r2SCAN+rVV10 with HSE06 band edges gives Y4C5(110)/SrGeO3(10-1) (remark: this method failed a lab check: a barrier's change between two metals on one substrate) an electron barrier of 0.41 eV and a hole barrier of 4.86 eV. r2SCAN predicts that the (0001) surface of Ta8Nb4N11 in R-3m has a surface energy of 2.8 J/m2. HSE06 gives Pm on Cd's site in MgCdO2 in R3m (remark: 4f levels left out) a transition level above valence band (+1/0) of 2.11 eV and a transition level below conduction band (+1/0) of 0.06 eV. r2SCAN gives Y4Rh7Sn6 in Im-3m an interband ε2 (3 eV) of 13 and an interband ε2 (5 eV) of 8.2. r2SCAN+U shifted to the HSE06 gap gives NaCoScCl6 in P-31c an onset of direct absorption at 1 per μm of 4.46 eV, a calculated onset above band gap of 0.03 eV, an onset of direct absorption at 10 per μm of 5.21 eV, a direct absorption at 589 nm of 0.00 per μm and an efficiency of an ideal solar cell 0.5 μm thick by direct absorption of 0.0 %. r2SCAN predicts that Fe1 Ge1 S1 in P21/c, No. 14 has a formation energy of -0.2 eV/atom. r2SCAN predicts that zirconium diphosphide (ZrP2) in I4/mcm, No. 140 has a formation energy of -1.1 eV/atom. HSE06, as a correction to r2SCAN predicts that Cu2 O2 Sr1(100) in I41/amd, No. 141 has a surface electron affinity by HSE06 of 1.22 eV and a surface ionisation energy by HSE06 at the most stable face of 4.45 eV. r2SCAN gives La2AgAlS5 in Cmc21 a hole mass (along b) of 1.1 m_e, a hole mass (along c) of 3.1 m_e and a hole mass (along a) of 3.6 m_e. r2SCAN+rVV10 gives patronite vanadium tetrasulfide in C2/c, No. 15 a field gradient Vzz (V) of -2.15 ×10²¹ V/m², a field gradient's asymmetry (V) of 0.74, a quadrupole coupling size (V) of 2.70 MHz and a highest NQR line (V) of 0.545 MHz. r2SCAN predicts that Cu2 S2 Sc2 Se1 Te1 in Cm, No. 8 has a lowest optical phonon at the zone centre (negative if imaginary) of 71.71 cm⁻¹. r2SCAN+U gives Bi2 In1 Ni1 O6 in Pc, No. 7 a mean Bader basin volume (Bi) of 16.3 Å³, a mean Bader basin volume (Ni) of 8.9 Å³, a mean Bader basin volume (In) of 11.5 Å³ and a mean Bader basin volume (O) of 12.5 Å³. r2SCAN+rVV10 predicts that SnS monolayer on a Re(0001) electrode (remark: the sheet didn't stay whole) has a unrelaxed work of separation of 3.35 J/m², a spacing of 2.57 Å, a work function of the contact of 5.11 eV and a change of vacuum level on adding the sheet of -0.384 eV. r2SCAN predicts that Ag1 Cl2 Na1 in R-3m, No. 166 has a volume of 22 Å³/atom. HSE06 gives ordered Ta0.25Nb0.75B in Cm, No. 8 a lowest optical phonon at the zone centre (negative if imaginary) of 183.1 cm⁻¹. PBEsol gives Co2Ni2CuAl5 in P2/m a density of states within about 0.2 eV of the Fermi level of 0.496 states/eV per atom. rVV10 predicts that Al2B in P-3m1 (on the lattice of Al2C) has a lowest optical phonon at the zone centre (negative if imaginary) of 265.2 cm⁻¹. r2SCAN predicts that pyrochlore bismuth stannate in Fd-3m, No. 227 has a volume of 14 Å³/atom. r2SCAN with spin–orbit coupling predicts that C16H16O2 in P21/c, No. 14 has a valence spin splitting of 0.00 meV, a valence spin splitting coefficient α of 0.00 eV Å, a conduction spin splitting of 0.00 meV and a conduction spin splitting coefficient α of 0.00 eV Å. PET-OMat-S (machine-learned potential) predicts that C1 Si5 in R32, No. 155 has an elastic constant C44 of 50.53 GPa, a Poisson's ratio (Hill average) of 0.245, a Vickers hardness (empirical estimate) of 9.628 GPa, a longitudinal speed of sound in a polycrystal of 8.558 km/s, a transverse speed of sound in a polycrystal of 4.975 km/s and an elastic Debye temperature of 647.1 K. r2SCAN gives La4Ni2Ga5 in P2/m a states at the Fermi level per eV per atom of its element (La 5d) of 1.00, a states at the Fermi level per eV per atom of its element (La 4f) of 0.10, a states at the Fermi level per eV per atom of its element (Ni 3d) of 0.62, a states at the Fermi level per eV per atom of its element (Ga 4s) of 0.029 and a states at the Fermi level per eV per atom of its element (Ga 4p) of 0.59. r2SCAN+U+rVV10 predicts that Cl6 Pa1 Ti1 in C2/m, No. 12 has a band centre from the valence band top (filled shells, Cl 3p) of -4.30 eV. the Bethe-Salpeter equation (on r2SCAN's bands) predicts that H1 Nd1 O2 in P21, No. 4 has a binding energy of the lowest singlet exciton by the Bethe-Salpeter equation of 0.444 eV and a separation of the lowest singlet from the first that isn't dark of 0.000 meV. mBEEF predicts that Cd3Hg2S5 in I-4m2 has a calculated smallest direct gap of 0.992 eV. PBEsol predicts that strontium orthostannate (Sr2SnO4) in P21/m, No. 11 (4 GPa) has a volume of 16 Å³/atom. r2SCAN predicts that skutterudite PrRu4As12 has a volume of 18 Å³/atom. r2SCAN gives Ca2 O9 Sr6 Y1 in P-31m, No. 162 (spin-orbit: if heavy) a phonon-limited resistivity at 300 K along the best direction in r2SCAN, with any correction for spin-orbit coupling of 32.18 μΩ cm, a ratio of the highest to the lowest resistivity by direction in r2SCAN, with any correction for spin-orbit coupling of 1.04, a phonon-limited resistivity at 77 K by Ziman's formula in r2SCAN, with any correction for spin-orbit coupling of 2.22 μΩ cm, a rise of the phonon-limited resistivity with temperature at 300 K of 0.432 % per K, a Drude lifetime of the electrons at 300 K in r2SCAN, with any correction for spin-orbit coupling of 20.1 fs and a plasma energy in r2SCAN, with any correction for spin-orbit coupling of 2.71 eV. r2SCAN+U gives Co3 Ni1 O8 in Cmc21, No. 36 an energy above hull of 199 meV/atom and a density of 5.36 g/cm³. r2SCAN gives Cu2Al2TeSe3 in C2 a mean phonon frequency (Cu) of 116 cm-1, a mean phonon frequency (Al) of 300 cm-1, a mean phonon frequency (Te) of 123 cm-1 and a mean phonon frequency (Se) of 157 cm-1. r2SCAN+rVV10 predicts that amorphous Si67La19Al14 oxide (remark: a learned potential made the glass) has a density of 3.21 g/cm³. r2SCAN predicts that ordered Hf0.5Zr0.5Co2 in F-43m, No. 216 has a lattice constant a of 6.820 Å, a density of 10.59 g/cm³ and a mean distance to the nearest neighbour of 2.544 Å. PBEsol on HSE06 bands predicts that conduction electrons in rock-salt yttrium nitride in Fm-3m, No. 225 (remark: The power factor isn't converged with the carriers' mesh of wavevectors) has a drift mobility at 300 K of 610 cm²/(V s), a weighted mobility at 300 K of 330 cm²/(V s), a diffusion coefficient at 300 K of 16 cm²/s, a momentum relaxation time at 300 K of 86 fs, an acoustic branches share of resistance to nearest 5 percent of 5 and a conductivity mass at 300 K of 0.25 m_e.